Computed values

DFT (PBEsol) run on trigonal potassium hexahydridosilicate finished: unit cell volume = 107.0 Å³, number of formula units Z = 1, volume per atom = 11.89 Å³
MACE-MPA-0 (machine-learned potential) run on Ti4GeSi7 in P4mm, #99 finished: cell volume = 169.9 Å³, number of atoms in the cell = 12
r2SCAN meta-GGA run on HfMnB4 in P6/mmm finished: unit cell volume = 53.16 Å³, number of atoms in the cell = 6, volume per atom = 8.860 Å³
r2SCAN meta-GGA run on RhAuAl3 in P3m1, #156 finished: unit cell volume (5 atoms) = 80.80 Å³
r2SCAN meta-GGA run on SrY8 in Fmmm, #69 finished: volume of the conventional unit cell = 1268 Å³, number of atoms in the cell = 36, volume per atom = 35.23 Å³
DFT (PBEsol) run on CaCu2Al in R-3m, #166 finished: conventional cell volume (hexagonal axes, Z = 3) = 225.9 Å³
PET-OMAD-S (machine-learned potential) run on Mg2La8Ag4ZnCu in P2/m, #10 finished: cell volume V = 427.0 Å³, number of atoms in the cell = 16
r2SCAN meta-GGA run on Mg2PdAl6 in P-3m1 finished: cell volume (9 atoms) = 160.6 Å³, volume per atom = 17.84 Å³